DFT results

r2SCAN run on CrMn2CoN (space group P4/mmm) finished: electron occupation of the 2p subshell per nitrogen atom = 4.4, centroid of the occupied N 2p PDOS (EF = 0) = -6.11 eV